DFT results

Formula & Space group & System & Functional & Remark & Result \\
\hline
ZnMnWO6 & P42nm & - & HSE06 & - & calculated bandgap energy 2.52 eV \\
orthorhombic NiIr$_3$Si$_2$ & Pmc2$_1$ & - & r²SCAN & - & V/N 12.9 Å^3/atom \\
monoclinic Au$_3$O$_4$ & P2$_1$/c & - & r²SCAN & - & density of states at the Fermi energy including spin-orbit interaction 0.38 per eV per atom \\
monoclinic Na$_5$Ce$_2$F$_{12}$ & C2/m & - & HSE06 & - & calculated direct gap E$_g$^dir 0.20 eV \\
tetragonal Sn(100) on tetragonal Bi$_2$O$_2$Se(101) & - & - & r²SCAN+rVV10 & - & minimum interfacial distance 2.15 angstrom \\
monoclinic BaAuScTe$_3$ & P2$_1$/m & - & HSE06 & - & calculated direct gap E$_g$^dir 0.84 eV; calculated energy gap including spin-orbit interaction 0.54 eV; calculated smallest direct gap including spin–orbit coupling (SOC) 0.70 eV \\
triclinic RbNpH$_2$Br$_8$ & P$\bar{1}$ & - & r²SCAN+rVV10 & - & H quadrupolar coupling magnitude 0.125 MHz; highest nuclear quadrupole resonance frequency of hydrogen 0.094 MHz \\
orthorhombic Hg(OH)F & P2$_1$2$_1$2$_1$ & - & r²SCAN & - & enthalpy of formation -1.14 eV atom⁻¹ \\
monoclinic In$_3$O$_4$ & Cc & ISPIN = 1 & r²SCAN & - & enthalpy of formation -1.72 eV atom⁻¹ \\
tetragonal Sr$_2$MgPd$_4$Sb$_3$ & P$\bar{4}$m2 & - & PET-MAD-S 1.6 (machine-learned potential) & - & second-order elastic constant C$_{44}$ 22.47 GPa; polycrystalline Poisson's ratio ν (Hill average) 0.353; longitudinal sound speed in the polycrystalline material 3.899 km/s; polycrystalline transverse sound velocity 1.856 km/s; Debye temperature from elastic wave velocities 219.4 K \\
rhombohedral Sc$_4$AgZn$_2$Al & R$\bar{3}$m & - & PET-MAD-S 1.6 (machine-learned potential) & - & lowest ω$_{opt}$(Γ) (< 0 if imaginary) 83.86 cm-1 \\
cubic SmMn$_7$O$_{12}$ & Im$\bar{3}$ & - & r²SCAN+U & - & density of states at the Fermi level 0.15 per eV per atom \\
hexagonal PdGa$_6$Ge$_2$ & P$\bar{6}$2m & - & r²SCAN & - & density of states at the Fermi level 0.37 per eV per atom \\
tetragonal CuInGa$_4$Te$_8$ & P$\bar{4}$2m & - & r²SCAN+rVV10 & - & compression modulus 38 GPa \\
orthorhombic TiSi$_3$O$_8$ & Pmmm & - & r²SCAN & - & lowest ω$_{opt}$(Γ) (< 0 if imaginary) 152.1 cm-1; isotropic average of the lattice thermal conductivity tensor at 300 K 28.09 W/mK; direction-averaged lattice contribution to the thermal conductivity at 300 K with every element isotopically pure 28.36 W/mK \\
(1 0 0)-oriented tetragonal SrSnP surface & P4/nmm & terminated by half a plane of SrSnP, with SrSnP beneath & r²SCAN+rVV10 & - & E$_{surf}$ 0.79 J m-2 \\
orthorhombic Sr$_2$Ta$_2$O$_7$ & Cmc2$_1$ & - & r²SCAN+SOC & - & valence-band spin-splitting energy 0.00 meV; magnitude of the conduction-band spin splitting 0.00 meV; conduction band spin splitting parameter α$_c$ 0.06 eV Å \\
Hg2SiGeO6 & R-3 & - & LDA & doubtful: it includes the strain energy of another functional's geometry & enthalpy of mixing ΔH$_{mix}$ from the R$\bar{3}$c end members HgGeO$_3$ and HgSiO$_3$ -1.079 meV/atom \\
orthorhombic PtPTe & Pbcn & - & HSE06 & - & calculated bandgap energy 1.78 eV \\
orthorhombic Sr$_2$Pt$_3$Au$_4$ & Fmmm & - & r²SCAN & - & unscreened plasma frequency 3.79 eV; v$_F$,rms 6.37 ×10⁵ m/s; product of electrical resistivity ρ and carrier mean free path λ 22.7 ×10⁻¹⁶ Ω m²; ω$_p$,min 3.57 eV; maximum plasma frequency 3.91 eV; product of bulk resistivity and mean free path (ρ$_{0λ}$) along the optimal axis 19.7 ×10⁻¹⁶ Ω m² \\
orthorhombic Ti$_2$Pd$_8$As & Immm & - & r²SCAN & - & average Ti Bader charge 1.59 e; average Pd Bader charge -0.42 e; average As Bader charge 0.19 e \\
CdGeAsP & Cc & at 600 K & r²SCAN & - & phonon frequency below which 50% of the heat is carried for a grain size of 100 nm 46 cm-1; phonon frequency below which 90% of the heat is carried for a grain size of 100 nm 124 cm-1 \\
NiAs-type BaO & - & Na dopant on a Ba site, under the most favorable growth conditions for the defect & r²SCAN with HSE06 band edges & further charges may be stable & defect formation energy ΔH$_D$,q (q = +1, E$_F$ = E$_V$) 0.51 eV \\
Li2Sn3GeTe6 & C2/m & - & r²SCAN & - & volumetric mass density 5.950 g/cm3; mean nearest-neighbor separation 2.988 angstrom; lattice parameter a 18.75 angstrom; lattice parameter b 4.279 angstrom; c lattice constant 8.647 angstrom; β (conventional cell) 103.5 deg \\
monoclinic Ba$_2$Ag$_2$Se$_3$ & C2/m & - & r²SCAN+rVV10 & - & enthalpy of formation -1.41 eV atom⁻¹ \\
MnPt9Ga2 & P4/mmm & - & r²SCAN & - & 4p orbital population per Ga atom (occupied states) 2.1; occupied Ga 4p band center relative to the Fermi level -5.01 eV \\
orthorhombic WO$_3$ & Pbcm & conduction-band electrons & HSE06+SOC & - & maximum PF/τ at 300 K 13 ×10¹⁰ W/(m K² s); maximum PF/τ at 600 K 28 ×10¹⁰ W/(m K² s); maximum PF/τ at 900 K 42 ×10¹⁰ W/(m K² s) \\
hexagonal CsAlPH & P6$_3$mc & - & r²SCAN & - & 5p orbital population per Cs atom (occupied states) 5.9; VBM-referenced center of mass of the occupied Cs 5p partial DOS -8.80 eV; 3p orbital population per Al atom (occupied states) 1.8; 3p orbital population per P atom (occupied states) 4.2; VBM-referenced center of mass of the occupied P 3p partial DOS -1.32 eV; 1s orbital population per H atom (occupied states) 1.3 \\
monoclinic K$_2$AgPu$_2$S$_6$ & C2/m & - & r²SCAN+rVV10 & - & effective density of states for holes at T = 300 K 1.8e+20 cm^-3; VB1–VB2 splitting in the spin channel of the VBM 0.00 eV; E$_{VBM}$ − E$_{VBM}$(opposite spin) 0.24 eV \\
monoclinic Cs$_3$Nb$_2$AsSe$_{11}$ & Cc & - & PBE0 & - & calculated direct gap E$_g$^dir 2.79 eV \\
cubic Pt & Fm$\bar{3}$m & uniaxial strain ε = +1% along [001] & GFN1-xTB (tight binding) & - & strain energy E$_s$ 0.167 meV/atom; stress along the uniaxial loading direction (positive for tension) 0.291 GPa \\
monoclinic NdY$_3$S$_6$ & P2$_1$/m & 600 K & r²SCAN & - & heat-carrier mean free path (median) 16 nm; median phonon group velocity (heat-carrying modes) 2.6 km/s; median τ$_{ph}$ (heat carriers) 6.2 ps \\